Simulation summary

We ran r2SCAN+rVV10 shifted to the HSE06 gap on ordered Sn0.5Ge0.5Se2 in P-42c, no. 112 and found that its n∞ is 2.71, its ε∞ is 7.33, its real refractive index (589 nm) is 3.01, its birefringence Δn at long wavelengths is 0.087, its birefringence Δn at 589 nm is 0.131 and its direct absorption onset at α = 1 μm⁻¹ is 1.59 eV. When CeIBrF in R3m, no. 160 is calculated with r2SCAN+rVV10 shifted to the HSE06 gap, the n∞ is 1.86, the ε∞ is 3.47, the real refractive index (589 nm) is 1.89, the birefringence Δn at long wavelengths is 0.019, the birefringence Δn at 589 nm is 0.021 and the νd is 41. When Li2Sr3Mg2Bi4 in P-3m1, no. 164 is calculated with r2SCAN+rVV10 shifted to the HSE06 gap, the n∞ is 3.22, the ε∞ is 10.4, the real refractive index (589 nm) is 4.29, the birefringence Δn at long wavelengths is 0.141, the birefringence Δn at 589 nm is 0.204 and the direct absorption onset at α = 1 μm⁻¹ is 1.22 eV. We ran r2SCAN shifted to the HSE06 gap on Na2S2O6 (sodium dithionate) in P-31m, no. 162 and found that its n∞ is 1.59, its ε∞ is 2.52, its real refractive index (589 nm) is 1.60, its birefringence Δn at long wavelengths is 0.010, its birefringence Δn at 589 nm is 0.017 and its νd is 55. We ran r2SCAN+U shifted to the HSE06 gap on U2O5 (diuranium pentoxide) in C2/c, no. 15 and found that its n∞ is 2.06, its ε∞ is 4.23, its real refractive index (589 nm) is 2.11, its birefringence Δn at long wavelengths is 0.122, its birefringence Δn at 589 nm is 0.126 and its νd is 29. We ran r2SCAN+U shifted to the HSE06 gap on Y2FePuO8 in Cmmm, no. 65 and found that its n∞ is 2.30, its ε∞ is 5.31, its real refractive index (589 nm) is 2.51, its birefringence Δn at long wavelengths is 0.340, its birefringence Δn at 589 nm is 0.510 and its direct absorption onset at α = 1 μm⁻¹ is 2.72 eV. We ran r2SCAN+rVV10 shifted to the HSE06 gap on Cu2C4N2H3SCl in P-1, no. 2 and found that its n∞ is 2.23, its ε∞ is 4.98, its real refractive index (589 nm) is 2.53, its birefringence Δn at long wavelengths is 0.494, its birefringence Δn at 589 nm is 0.781 and its direct absorption onset at α = 1 μm⁻¹ is 2.26 eV. When C10H16ClNO4 in P21/m, no. 11 is calculated with r2SCAN+rVV10 shifted to the HSE06 gap, the n∞ is 1.67, the ε∞ is 2.78, the real refractive index (589 nm) is 1.69, the birefringence Δn at long wavelengths is 0.174, the birefringence Δn at 589 nm is 0.196 and the νd is 36. We ran r2SCAN+rVV10 shifted to the HSE06 gap on K6EuI8 in Fm-3m, no. 225 and found that its n∞ is 1.66, its ε∞ is 2.76, its real refractive index (589 nm) is 1.69, its νd is 34, its direct absorption onset at α = 1 μm⁻¹ is 3.82 eV and its computed onset–gap separation (E_onset − E_gap) is 0.21 eV. When C30H24Mo4N6Ni2O14 in P-1, no. 2 is calculated with r2SCAN+rVV10 shifted to the HSE06 gap, the n∞ is 1.92, the ε∞ is 3.67, the real refractive index (589 nm) is 1.97, the birefringence Δn at long wavelengths is 0.261, the birefringence Δn at 589 nm is 0.293 and the νd is 22. When CsGdMgSe3 in Cmcm, no. 63 is calculated with r2SCAN+rVV10 shifted to the HSE06 gap, the n∞ is 2.19, the ε∞ is 4.79, the real refractive index (589 nm) is 2.30, the birefringence Δn at long wavelengths is 0.097, the birefringence Δn at 589 nm is 0.130 and the νd is 14. When Ba3As2P in P-62m is calculated with r2SCAN+rVV10 shifted to the HSE06 gap, the n∞ is 2.73, the ε∞ is 7.46, the real refractive index (589 nm) is 3.00, the birefringence Δn at long wavelengths is 0.446, the birefringence Δn at 589 nm is 0.543 and the direct absorption onset at α = 1 μm⁻¹ is 1.71 eV.